First-principles data

Ce₂SrRb₃O₆ (C2/m) by r²SCAN+U => unit cell volume 451.4 Å³, number of formula units Z 2